Calculated properties

1. TaS3 (space group C2/m, #12): r2SCAN+rVV10 total spin moment per formula unit 0.00 μB
2. BaCdAsF (space group P4/nmm, #129): r2SCAN+rVV10 total spin moment per formula unit 0.00 μB
3. Mn3Te2Cl4 (space group Pnnm, #58): r2SCAN+rVV10 total spin moment per formula unit 0.00 μB
4. CaMnF6 (space group Fm-3m, #225): OFR2 (remark: other calculations of this phase find no net moment) total spin moment per formula unit 3.00 μB
5. YPd2Cd (space group Fm-3m, #225): r²SCAN total spin moment per formula unit 0.00 μB
6. ThRh4Si6 (space group P-6m2, #187): r²SCAN total spin moment per formula unit 0.00 μB
7. NdTe3 (space group Cmcm): LDA+U (remark: doubtful: the run may have ended in a false, metastable or unconverged electronic or spin state; other calculations of this phase find no net moment) total spin moment per formula unit 3.28 μB
8. Yb6Cu22Zn (space group R3m, #160): r²SCAN total spin moment per formula unit 0.00 μB